First-principles data

compound & symmetry & case & theory & remark & result \\
\hline
wurtzite zinc oxide & #186 & N–Li complex (N_O–Li_i) & DFT (r2SCAN) & N_O–Li_i(+4) may not be converged & (1+/4+) defect level above the top of the valence band -0.91 eV \\
Mg1 Te2 Zn1 & #115 & Al-on-Mg substitution & DD-RSH-CAM & - & (1-/1+) defect level above the top of the valence band 2.76 eV; (1-/1+) defect level below the bottom of the conduction band 0.36 eV \\
lithium azide (LiN3) & #12 & Li-site vacancy & r²SCAN with HSE06 band edges & - & (1-/1+) defect level above the top of the valence band 2.76 eV; (1-/1+) defect level below the bottom of the conduction band 2.26 eV \\
monoclinic Sr2ScSbO6 & - & Co-on-Sc substitution & hybrid DFT (HSE06) & further charges may be stable & (1+/2+) defect level above the top of the valence band 0.03 eV; (1+/2+) defect level below the bottom of the conduction band 5.67 eV; (0/1+) defect level above the top of the valence band 0.10 eV; (0/1+) defect level below the bottom of the conduction band 5.61 eV; (1-/0) defect level above the top of the valence band 1.78 eV; (1-/0) defect level below the bottom of the conduction band 3.92 eV \\
tetragonal double perovskite barium yttrium tantalate & - & Ta-site vacancy & DD-RSH-CAM & further charges may be stable & (1-/3+) defect level above the top of the valence band 2.62 eV; (1-/3+) defect level below the bottom of the conduction band 3.70 eV; (5-/1-) defect level above the top of the valence band 2.98 eV; (5-/1-) defect level below the bottom of the conduction band 3.34 eV \\
B & Pnnm & interstitial H & hybrid DFT (HSE06) & further charges may be stable & (1-/1+) defect level above the top of the valence band 2.16 eV; (1-/1+) defect level below the bottom of the conduction band 0.06 eV \\
4H-silicon carbide & - & Sc–Sc complex (Sc_Si–Sc_Si) & hybrid DFT (HSE06) & at or just beyond a band edge in HSE06 & (0/1+) defect level above the top of the valence band -0.01 eV; (0/1+) defect level below the bottom of the conduction band 3.15 eV \\
cuprite cuprous oxide & - & Zn–H complex (Zn_Cu–H_i) & hybrid DFT (HSE06) & - & (1+/2+) defect level above the top of the valence band 0.12 eV; (1+/2+) defect level below the bottom of the conduction band 1.91 eV; (0/1+) defect level above the top of the valence band 0.56 eV; (0/1+) defect level below the bottom of the conduction band 1.47 eV; (1-/0) defect level above the top of the valence band 1.99 eV; (1-/0) defect level below the bottom of the conduction band 0.04 eV \\
baddeleyite-type hafnium oxide & - & Ca–Mg complex (Ca_Hf–Mg_Hf) & hybrid DFT (HSE06) & the host may rearrange around Ca_Hf–Mg_Hf(-2); Ca_Hf–Mg_Hf(-4) may not be converged & (4-/2-) defect level above the top of the valence band 2.06 eV; (4-/2-) defect level below the bottom of the conduction band 3.62 eV \\
Ba2 O8 Sn3 & #12 & H at an interstitial site & DD-RSH-CAM & further charges may be stable & (1-/1+) defect level above the top of the valence band 5.11 eV; (1-/1+) defect level below the bottom of the conduction band 0.41 eV \\
wurtzite beryllium oxide & #186 & oxygen divacancy (V_O–V_O) & PBE0 & v_O–v_O(+4) may not be converged & (2+/4+) defect level above the top of the valence band 3.20 eV \\
Ba3 S5 Ti1 & #140 & Al-on-Ti substitution & r²SCAN+rVV10 with HSE06 band edges & further charges may be stable & (1-/0) defect level above the top of the valence band 0.22 eV; (1-/0) defect level below the bottom of the conduction band 1.98 eV \\
magnesium scandium sulfide thiospinel & - & Sc interstitial & DD-RSH-CAM & - & (2+/3+) defect level above the top of the valence band 2.30 eV; (2+/3+) defect level below the bottom of the conduction band 0.94 eV; (1+/2+) defect level above the top of the valence band 2.89 eV; (1+/2+) defect level below the bottom of the conduction band 0.36 eV; (0/1+) defect level above the top of the valence band 3.15 eV; (0/1+) defect level below the bottom of the conduction band 0.10 eV \\
Li7 Nb1 O6 & #146 & vanadium-on-Li substitution, on the 9b lattice site at 0.01, 0.39, 0.46 & hybrid DFT (HSE06) & further charges may be stable; The perfect crystal gains by a distortion that a defect or a carrier set off in another calculation, so it is probably unstable at 0 K, and these numbers are for the undistorted form & (3+/4+) defect level above the top of the valence band 1.47 eV; (3+/4+) defect level below the bottom of the conduction band 3.89 eV; (2+/3+) defect level above the top of the valence band 2.29 eV; (2+/3+) defect level below the bottom of the conduction band 3.07 eV; (1+/2+) defect level above the top of the valence band 3.53 eV; (1+/2+) defect level below the bottom of the conduction band 1.83 eV \\
Ag1 Al3 As2 Se2 & #115 & Se-site vacancy & DD-RSH-CAM & - & (0/2+) defect level above the top of the valence band 0.67 eV; (0/2+) defect level below the bottom of the conduction band 1.77 eV; (1-/0) defect level above the top of the valence band 1.41 eV; (1-/0) defect level below the bottom of the conduction band 1.04 eV; (2-/1-) defect level above the top of the valence band 2.04 eV; (2-/1-) defect level below the bottom of the conduction band 0.40 eV \\
Ba3 Ca2 N6 Si2 & #15 & Ca-site vacancy & hybrid DFT (HSE06) & - & (2-/1-) defect level above the top of the valence band 0.81 eV; (2-/1-) defect level below the bottom of the conduction band 1.83 eV \\